DFT results

monoclinic LiGd2S3 (space group C2/c) by r²SCAN+rVV10 => B_0 73 GPa
monoclinic Tl2RuBr2Cl4 (space group C2/m) by r²SCAN+rVV10 shifted to the HSE06 gap => theoretical absorption onset relative to the band gap 0.28 eV, direct absorption onset at α = 10 μm⁻¹ 2.32 eV, linear absorption coefficient (direct transitions, 589 nm) 3.7 per μm, ideal solar cell efficiency for a 0.5 μm thick absorber with direct absorption only 19.9 %
Gd3GaO6(110) on a tetragonal ZrO2(100) substrate by r²SCAN+rVV10 => ideal work of separation 2.10 J/m^2, minimum atom–atom distance between film and substrate 2.10 Å, interfacial dipole energy -0.23 eV
wolframite-type InVO4 (space group P2/c), +3% biaxial strain in the (001) plane by PBEsol+DMFT => maximum PM-phase persistent d-shell moment 0.019 μB, instantaneous d-shell moment (maximum over sites) 1.456 μB
MgNi4Ga3 (space group R-3m), (10-10) surface, 3.6 Å film by DFT-LDA => WF 4.10 eV
Ir2Si(010) on a Sr2GeSe4(100) substrate by r²SCAN+rVV10 => minimum atom–atom distance between film and substrate 2.49 Å, interfacial dipole energy 1.56 eV
hexagonal Ta2WMoSe8 (space group P-6m2) by r²SCAN+D3(BJ) => lattice parameter a 3.377 Å, c-axis lattice parameter 25.92 Å, mass per unit volume 8.261 g/cm^3, mean NN distance 2.560 Å, distance from tantalum to the closest atom in its first coordination shell 2.576 Å, distance from tantalum to the furthest atom in its first coordination sphere 2.577 Å
hexagonal Ca3ZnIn3Ge2 (space group P-62m) by r2SCAN meta-GGA => modulus of elasticity in shear 33.6 GPa, modulus of elasticity in tension 83.3 GPa, Poisson ratio (ν) 0.24, mass per unit volume 5.28 g/cm^3, bulk modulus of elasticity 53.1 GPa, A_U 0.13
tetragonal YAgTe2 (space group P-42_1m), Y_Ag, in the growth that favours it most by r²SCAN+rVV10 with HSE06 band edges => energy of defect formation with the Fermi level at the gap centre 1.82 eV
tetragonal Ni3Zn (space group I4/mmm) by r2SCAN meta-GGA => mass per unit volume 9.09 g/cm^3, energy relative to the most stable decomposition products 20 meV per atom, cohesive energy per atom 3.96 eV/atom, N(E_F) 0.78 per eV per atom
hexagonal Pd4TeS (space group P-6m2), 1 + 1 superlattice by r²SCAN+rVV10 => theoretical electronic band gap 0.00 eV
monoclinic Y4PtAsTe2 (space group P2/m) by r²SCAN+rVV10 => R at λ = 450 nm 35 %, R at λ = 550 nm 30 %, R at λ = 633 nm 24 %, R at λ = 650 nm 23 %
tetragonal Sc2Pt4AlSi3 (space group P-4m2), Sc_i^{0}, 40-atom cell, from the pure elements by PET-OMat-S (machine-learned potential) => defect formation enthalpy ΔH_f 2.19 eV
tetragonal KEu4F10 (space group I4/m) by HSE06 hybrid DFT => theoretical energy gap for one spin direction 9.09 eV
Sr3Al2P4 (space group C2/c), interstitial Al, in the growth that favours it most by r²SCAN with HSE06 band edges => formation energy E_f of the defect with charge +3 for a Fermi level at the top of the valence band -0.98 eV, formation energy E_f of the defect with charge +2 for a Fermi level at the top of the valence band 0.24 eV, formation energy E_f of the defect with charge +1 for a Fermi level at the top of the valence band 1.59 eV, formation energy E_f of the defect with charge 0 for a Fermi level at the top of the valence band 3.12 eV, formation energy E_f of the defect with charge -1 for a Fermi level at the top of the valence band 5.04 eV
monoclinic Y2AuZn (space group Pm) by r2SCAN meta-GGA => Y 4d PDOS at E_F (states/eV/Y atom) 0.91, Au 5d PDOS at E_F (states/eV/Au atom) 0.060, Zn 3d PDOS at E_F (states/eV/Zn atom) 0.010
cubic Pu3Pb (space group Pm-3m) by r2SCAN meta-GGA => Pu local moment 5.59 μB, Pb local moment -0.24 μB
monoclinic KAl2NbO6 (space group C2/c) by r2SCAN meta-GGA (remark: doubtful) => conduction-band effective mass 1.03 mₑ
trigonal Sr2NiSn6 (space group P-3m1) by r2SCAN meta-GGA => imaginary part of the dielectric constant due to interband transitions at 3 eV 14, imaginary part of the dielectric constant due to interband transitions at 5 eV 5.6
MnSeO4 (space group Cmcm) by r²SCAN+U => theoretical smallest valence-to-conduction band separation at the same k-point 2.83 eV
Ir(111)/Y2Si2O7(110) by r²SCAN+rVV10 (remark: this method failed a lab check: a work of adhesion's change between two substrates) => ideal work of separation 1.12 J/m^2, work of adhesion W_ad (at most 2γ_metal) 1.12 J/m^2, Young's contact angle 128 deg
orthorhombic RaAcAgTe3 (space group Cmcm) by r²SCAN+rVV10 => zz component of the Ag electric-field-gradient tensor in its principal axis system -2.25 ×10²¹ V/m², Ag-site field-gradient asymmetry parameter 0.67, zz component of the Ra electric-field-gradient tensor in its principal axis system -7.30 ×10²¹ V/m², Ra-site field-gradient asymmetry parameter 0.06, zz component of the Ac electric-field-gradient tensor in its principal axis system 2.58 ×10²¹ V/m², Ac-site field-gradient asymmetry parameter 0.14
Gd(CN2)Cl (space group P21/m) by r2SCAN meta-GGA => Curie-Weiss temperature θ_CW -4.5 K
IrAuSn2 (space group P-3m1) by r2SCAN meta-GGA => stiffness matrix element C11 163 GPa, stiffness matrix element C12 109 GPa, stiffness matrix element C13 74.1 GPa, stiffness matrix element C33 275 GPa, stiffness matrix element C44 41.5 GPa, stiffness matrix element C14 6.6 GPa
AuInSe2 (space group P-1) by r²SCAN+rVV10 => B/G 3.32, compressional wave velocity 2.35 km s⁻¹, S-wave velocity V_S 1.09 km s⁻¹, Debye-averaged speed of sound 1.23 km s⁻¹, Debye characteristic temperature 122 K, theoretical minimum κ_L 0.28 W/(m·K)
rhombohedral LaPuN2 (space group R-3m) by r2SCAN meta-GGA => ΔE_f -1.55 eV/atom
triclinic C23H24Cl2CoN5O2P (space group P1) by r²SCAN+rVV10 => Bader volume averaged over N sites 12.5 Å^3, Bader volume averaged over H sites 6.2 Å^3, Bader volume averaged over Co sites 11.3 Å^3, Bader volume averaged over C sites 10.8 Å^3, Bader volume averaged over P sites 4.3 Å^3, Bader volume averaged over O sites 18.6 Å^3
Sn2Ge2SeTe3 (space group R3m) by r²SCAN+rVV10 => conduction-band effective mass 0.30 mₑ
Rb2SCl4I2 (space group I4/mmm) by r²SCAN+D4 => cell volume per atom 31.5 Å³/atom
K2ScInI6 (space group R3) by r²SCAN+rVV10 => E above hull 47 meV per atom, cohesive energy per atom 3.05 eV/atom, mass per unit volume 3.87 g/cm^3, energy of formation including the spin-orbit interaction -1.293 eV/atom
trigonal CuI (copper(I) iodide) (space group P-3m1), holes in the valence band by HSE06 + spin-orbit coupling => S at carrier concentration 1e+18 cm⁻³ and T = 300 K 449 μV K⁻¹, S at carrier concentration 1e+19 cm⁻³ and T = 300 K 256 μV K⁻¹, S at carrier concentration 1e+20 cm⁻³ and T = 300 K 99 μV K⁻¹, S at carrier concentration 1e+21 cm⁻³ and T = 300 K 41 μV K⁻¹
amorphous Zn42Ge30Si20In8 oxide by r²SCAN+rVV10 (remark: a learned potential made the glass) => isochoric specific heat capacity from harmonic phonons at 100 K 0.226 kJ/(kg K), isochoric specific heat capacity from harmonic phonons at 150 K 0.326 kJ/(kg K), isochoric specific heat capacity from harmonic phonons at 200 K 0.403 kJ/(kg K), isochoric specific heat capacity from harmonic phonons at 250 K 0.464 kJ/(kg K), isochoric specific heat capacity from harmonic phonons at 300 K 0.511 kJ/(kg K), isochoric specific heat capacity from harmonic phonons at 400 K 0.576 kJ/(kg K)